Computed values

MgVNi2 (P4/mmm) was studied in r2SCAN meta-GGA, where its ρλ product along the least favorable axis equals 16.2 ×10⁻¹⁶ Ω m².

Within r2SCAN meta-GGA, Zr4Rh3Ge (Pm) is found to have a ρλ product along the least favorable axis of 35.2 ×10⁻¹⁶ Ω m².